Computed values

Ag5Ga2Al4 (space group C2/m) / DFT-r2SCAN / volume-normalized absorption cross section of a small nanosphere in water (400–700 nm) 10 μm²/μm³ / volume-normalized absorption cross section of a small nanosphere in water (700–1350 nm) 2.4 μm²/μm³
La4NiPd3 (space group No. 25) / DFT-r2SCAN / volume-normalized absorption cross section of a small nanosphere in water (400–700 nm) 18 μm²/μm³ / volume-normalized absorption cross section of a small nanosphere in water (700–1350 nm) 6.9 μm²/μm³
Sc2Ru5SnB2 (space group No. 127) / DFT-r2SCAN / volume-normalized absorption cross section of a small nanosphere in water (400–700 nm) 11 μm²/μm³ / volume-normalized absorption cross section of a small nanosphere in water (700–1350 nm) 7.8 μm²/μm³
HfGeAs (space group No. 129) / DFT-r2SCAN / volume-normalized absorption cross section of a small nanosphere in water (400–700 nm) 11 μm²/μm³ / volume-normalized absorption cross section of a small nanosphere in water (700–1350 nm) 6.9 μm²/μm³
Ba3Ga2Sb4 (space group C2/m) / r²SCAN+rVV10 / volume-normalized absorption cross section of a small nanosphere in water (400–700 nm) 11 μm²/μm³ / volume-normalized absorption cross section of a small nanosphere in water (700–1350 nm) 3.4 μm²/μm³
LaYIn2 (space group P4/mmm) / DFT-r2SCAN / volume-normalized absorption cross section of a small nanosphere in water (400–700 nm) 16 μm²/μm³ / volume-normalized absorption cross section of a small nanosphere in water (700–1350 nm) 3.8 μm²/μm³
LaRhZnIn3 (space group No. 51) / DFT-r2SCAN / volume-normalized absorption cross section of a small nanosphere in water (400–700 nm) 15 μm²/μm³ / volume-normalized absorption cross section of a small nanosphere in water (700–1350 nm) 3.6 μm²/μm³
La3Pd2Au (space group No. 167) / DFT-r2SCAN / volume-normalized absorption cross section of a small nanosphere in water (400–700 nm) 25 μm²/μm³ / volume-normalized absorption cross section of a small nanosphere in water (700–1350 nm) 5.3 μm²/μm³
Ba2PtAgN (space group No. 123) / r²SCAN+rVV10 / volume-normalized absorption cross section of a small nanosphere in water (400–700 nm) 20 μm²/μm³ / volume-normalized absorption cross section of a small nanosphere in water (700–1350 nm) 11 μm²/μm³
BaIn2Sb2 (space group P63/mmc) / r²SCAN+rVV10 / volume-normalized absorption cross section of a small nanosphere in water (400–700 nm) 7.9 μm²/μm³ / volume-normalized absorption cross section of a small nanosphere in water (700–1350 nm) 1.0 μm²/μm³
Y5GeTe5 (space group No. 12) / r²SCAN+rVV10 / volume-normalized absorption cross section of a small nanosphere in water (400–700 nm) 9.4 μm²/μm³ / volume-normalized absorption cross section of a small nanosphere in water (700–1350 nm) 3.9 μm²/μm³
La5PdAg2 (space group No. 55) / DFT-r2SCAN / volume-normalized absorption cross section of a small nanosphere in water (400–700 nm) 23 μm²/μm³ / volume-normalized absorption cross section of a small nanosphere in water (700–1350 nm) 4.8 μm²/μm³
Ag2Zn9Ga (space group No. 123) / DFT-r2SCAN / volume-normalized absorption cross section of a small nanosphere in water (400–700 nm) 7.3 μm²/μm³ / volume-normalized absorption cross section of a small nanosphere in water (700–1350 nm) 0.85 μm²/μm³
Ru2ZnAl3 (space group No. 123) / DFT-r2SCAN / volume-normalized absorption cross section of a small nanosphere in water (400–700 nm) 15 μm²/μm³ / volume-normalized absorption cross section of a small nanosphere in water (700–1350 nm) 6.8 μm²/μm³
Hf2Ir6B (space group No. 225) / DFT-r2SCAN / volume-normalized absorption cross section of a small nanosphere in water (400–700 nm) 6.9 μm²/μm³ / volume-normalized absorption cross section of a small nanosphere in water (700–1350 nm) 4.8 μm²/μm³
Ti2WZn (space group No. 123) / DFT-r2SCAN / volume-normalized absorption cross section of a small nanosphere in water (400–700 nm) 11 μm²/μm³ / volume-normalized absorption cross section of a small nanosphere in water (700–1350 nm) 4.6 μm²/μm³
Rh2Zn2Al7 (space group No. 12) / DFT-r2SCAN / volume-normalized absorption cross section of a small nanosphere in water (400–700 nm) 10 μm²/μm³ / volume-normalized absorption cross section of a small nanosphere in water (700–1350 nm) 3.4 μm²/μm³
MnCoB (space group No. 69) / DFT-r2SCAN / volume-normalized absorption cross section of a small nanosphere in water (400–700 nm) 12 μm²/μm³ / volume-normalized absorption cross section of a small nanosphere in water (700–1350 nm) 4.6 μm²/μm³
CaMgAl (space group No. 38) / DFT-r2SCAN / volume-normalized absorption cross section of a small nanosphere in water (400–700 nm) 20 μm²/μm³ / volume-normalized absorption cross section of a small nanosphere in water (700–1350 nm) 3.5 μm²/μm³
ThCr2Si2-type SrPd2Sb2 (space group I4/mmm) / DFT-r2SCAN / volume-normalized absorption cross section of a small nanosphere in water (400–700 nm) 21 μm²/μm³ / volume-normalized absorption cross section of a small nanosphere in water (700–1350 nm) 11 μm²/μm³
Cu2ZrTe3 (space group C2/m) / r²SCAN+rVV10 / volume-normalized absorption cross section of a small nanosphere in water (400–700 nm) 11 μm²/μm³ / volume-normalized absorption cross section of a small nanosphere in water (700–1350 nm) 2.7 μm²/μm³
Hf4TaN4 (space group I4/m) / DFT-r2SCAN / volume-normalized absorption cross section of a small nanosphere in water (400–700 nm) 17 μm²/μm³ / volume-normalized absorption cross section of a small nanosphere in water (700–1350 nm) 3.7 μm²/μm³
CsSe2 (space group No. 15) / r²SCAN+rVV10 / volume-normalized absorption cross section of a small nanosphere in water (400–700 nm) 12 μm²/μm³ / volume-normalized absorption cross section of a small nanosphere in water (700–1350 nm) 5.4 μm²/μm³
NbVC (space group No. 156) / DFT-r2SCAN / volume-normalized absorption cross section of a small nanosphere in water (400–700 nm) 10 μm²/μm³ / volume-normalized absorption cross section of a small nanosphere in water (700–1350 nm) 4.2 μm²/μm³